Calculated properties

With DFT (r2SCAN), we obtain for Ag3PdSc3O8 (C2/m) a rms displacement along one axis at 0 K (Ag) of 0.046 Å, a rms displacement along one axis at 0 K (Pd) of 0.031 Å, a rms displacement along one axis at 0 K (Sc) of 0.043 Å and a rms displacement along one axis at 0 K (O) of 0.054 Å. Calculations on MnCsP (P4/nmm, No. 129) with r²SCAN+rVV10 yield a rms displacement along one axis at 0 K (Cs) of 0.045 Å, a rms displacement along one axis at 0 K (Mn) of 0.046 Å and a rms displacement along one axis at 0 K (P) of 0.052 Å. Calculations on Y2NBr2Cl (C2/m, No. 12) with r²SCAN+rVV10 yield a rms displacement along one axis at 0 K (Y) of 0.038 Å, a rms displacement along one axis at 0 K (N) of 0.056 Å, a rms displacement along one axis at 0 K (Br) of 0.045 Å and a rms displacement along one axis at 0 K (Cl) of 0.054 Å. With r²SCAN+U, we obtain for CaTiF5 (C2/c) a rms displacement along one axis at 0 K (Ca) of 0.048 Å, a rms displacement along one axis at 0 K (Ti) of 0.041 Å and a rms displacement along one axis at 0 K (F) of 0.072 Å. Calculations on spinel manganous ferrite with r²SCAN+U yield a rms displacement along one axis at 0 K (Mn) of 0.042 Å, a rms displacement along one axis at 0 K (Fe) of 0.040 Å and a rms displacement along one axis at 0 K (O) of 0.053 Å. With DFT (r2SCAN), we obtain for SrSi7N10 (Pc, No. 7) a rms displacement along one axis at 0 K (Sr) of 0.054 Å, a rms displacement along one axis at 0 K (Si) of 0.039 Å and a rms displacement along one axis at 0 K (N) of 0.051 Å. Calculations on Sr3P2 (Ia-3) with r²SCAN+rVV10 yield a rms displacement along one axis at 0 K (Sr) of 0.046 Å and a rms displacement along one axis at 0 K (P) of 0.056 Å. Calculations on Nb2RaO6 (P2_1/c, No. 14) with DFT (r2SCAN) yield a rms displacement along one axis at 0 K (Ra) of 0.036 Å, a rms displacement along one axis at 0 K (Nb) of 0.032 Å and a rms displacement along one axis at 0 K (O) of 0.059 Å. With r²SCAN+U, we obtain for ZnInMoO4 (Imma) a rms displacement along one axis at 0 K (Zn) of 0.041 Å, a rms displacement along one axis at 0 K (In) of 0.033 Å, a rms displacement along one axis at 0 K (Mo) of 0.032 Å and a rms displacement along one axis at 0 K (O) of 0.052 Å. Calculations on Ca2SrBaSb2O (I4mm, No. 107) with r²SCAN+rVV10 yield a rms displacement along one axis at 0 K (Ba) of 0.039 Å, a rms displacement along one axis at 0 K (Sr) of 0.045 Å, a rms displacement along one axis at 0 K (Ca) of 0.051 Å, a rms displacement along one axis at 0 K (Sb) of 0.039 Å and a rms displacement along one axis at 0 K (O) of 0.064 Å. With DFT (r2SCAN), we obtain for caesium nitrate-II a rms displacement along one axis at 0 K (Cs) of 0.050 Å, a rms displacement along one axis at 0 K (N) of 0.063 Å and a rms displacement along one axis at 0 K (O) of 0.085 Å. Calculations on A-type yttrium sesquioxide (P-3m1, No. 164) with DFT (r2SCAN) yield a rms displacement along one axis at 0 K (Y) of 0.035 Å and a rms displacement along one axis at 0 K (O) of 0.058 Å. Calculations on ZnBe3O4 (I-42m) with DFT (r2SCAN) yield a rms displacement along one axis at 0 K (Zn) of 0.038 Å, a rms displacement along one axis at 0 K (Be) of 0.058 Å and a rms displacement along one axis at 0 K (O) of 0.048 Å. With r²SCAN+rVV10, we obtain for TaAg3Te4 (P-43m, No. 215) a rms displacement along one axis at 0 K (Ag) of 0.050 Å, a rms displacement along one axis at 0 K (Ta) of 0.034 Å and a rms displacement along one axis at 0 K (Te) of 0.043 Å. Calculations on Lu2Cu2O5 (Pna21) with DFT (r2SCAN) yield a rms displacement along one axis at 0 K (Lu) of 0.030 Å, a rms displacement along one axis at 0 K (Cu) of 0.041 Å and a rms displacement along one axis at 0 K (O) of 0.054 Å. With DFT (r2SCAN), we obtain for TaSnScO6 (P4_2nm, No. 102) a rms displacement along one axis at 0 K (Sc) of 0.041 Å, a rms displacement along one axis at 0 K (Sn) of 0.030 Å, a rms displacement along one axis at 0 K (Ta) of 0.027 Å and a rms displacement along one axis at 0 K (O) of 0.054 Å. With r²SCAN+U+rVV10, we obtain for CrBr2 (C2/m) a rms displacement along one axis at 0 K (Cr) of 0.054 Å and a rms displacement along one axis at 0 K (Br) of 0.050 Å. Calculations on GaAgLa2Se5 (Cmc2_1, No. 36) with r²SCAN+rVV10 yield a rms displacement along one axis at 0 K (Ag) of 0.054 Å, a rms displacement along one axis at 0 K (La) of 0.038 Å, a rms displacement along one axis at 0 K (Ga) of 0.044 Å and a rms displacement along one axis at 0 K (Se) of 0.044 Å. Calculations on ordered ZnTe0.2Se0.8 (I-4m2, No. 119) with DFT (r2SCAN) yield a rms displacement along one axis at 0 K (Zn) of 0.049 Å, a rms displacement along one axis at 0 K (Te) of 0.038 Å and a rms displacement along one axis at 0 K (Se) of 0.042 Å. Calculations on ZnBa2AsN (P2_1/m, No. 11) with r²SCAN+rVV10 yield a rms displacement along one axis at 0 K (Ba) of 0.040 Å, a rms displacement along one axis at 0 K (Zn) of 0.045 Å, a rms displacement along one axis at 0 K (As) of 0.045 Å and a rms displacement along one axis at 0 K (N) of 0.067 Å. With DFT (r2SCAN), we obtain for double perovskite tricalcium tellurate a rms displacement along one axis at 0 K (Ca) of 0.047 Å, a rms displacement along one axis at 0 K (Te) of 0.028 Å and a rms displacement along one axis at 0 K (O) of 0.058 Å. With DFT (r2SCAN), we obtain for praseodymium aluminium borate (PrAl3(BO3)4) (C2/c, No. 15) a rms displacement along one axis at 0 K (Pr) of 0.033 Å, a rms displacement along one axis at 0 K (Al) of 0.043 Å, a rms displacement along one axis at 0 K (B) of 0.049 Å and a rms displacement along one axis at 0 K (O) of 0.052 Å. With r²SCAN+rVV10, we obtain for RbSb2 (C2/m) a rms displacement along one axis at 0 K (Rb) of 0.059 Å and a rms displacement along one axis at 0 K (Sb) of 0.046 Å. With DFT (r2SCAN), we obtain for AgKO (I4/mmm, No. 139) a rms displacement along one axis at 0 K (K) of 0.060 Å, a rms displacement along one axis at 0 K (Ag) of 0.045 Å and a rms displacement along one axis at 0 K (O) of 0.064 Å.